Computed values

Crystal; Symmetry; Functional; Result
NiMnI; P-3m1; r2SCAN+rVV10; "unit-cell volume (Z = 2) 130.4 Å³; volume per atom 21.74 Å³"
Sc2Ta2BC2; P1; HSE06; "unit-cell volume (Z = 2) 195.4 Å³; volume per atom 13.96 Å³"
B2 ScMg; Pm-3m; r²SCAN; "unit-cell volume 46.58 Å³; number of atoms in the cell 2"
AuNiF6; P-3; r²SCAN; unit-cell volume (24 atoms) 301.9 Å³
tetragonal PdCu2AuSn2; I4mm; LDA; unit-cell volume (12 atoms) 198.2 Å³
chalcopyrite LiGaTe2; I-42d; LDA; "unit-cell volume 451.9 Å³; number of atoms in the cell 16"
tetragonal Cs2PdI4; P4/mmm; r2SCAN+rVV10; unit-cell volume (7 atoms) 342.7 Å³
orthorhombic TiGeSi; Fdd2; r²SCAN; unit-cell volume (Z = 8) 357.1 Å³
Ti2SiGeO8; Immm; r²SCAN; "unit-cell volume 227.6 Å³; number of atoms in the cell 24"
trigonal Sn2Sb2Te5; P-3m1; rVV10; "unit-cell volume 305.9 Å³; number of formula units Z 1; volume per atom 33.99 Å³"
rhombohedral VFe4AlSi2; R3m; PBEsol; "unit-cell volume (hexagonal axes) 513.3 Å³; number of formula units Z 6; volume per atom 10.69 Å³"
orthorhombic Mn2NiSn3; Cmmm; BEEF-vdW; "unit-cell volume (12 atoms) 226.8 Å³; volume per atom 18.90 Å³"
Ca4BiTeSBr; I-4m2; PBEsol; unit-cell volume (Z = 2) 460.3 Å³
SrPt; Fm-3m; r²SCAN; "unit-cell volume 228.9 Å³; number of formula units Z 4"
L12 Pt3In; -; r²SCAN; "unit-cell volume 64.68 Å³; number of formula units Z 1"
Ta5Pd; P4/mmm; PBEsol; "unit-cell volume 103.0 Å³; number of formula units Z 1"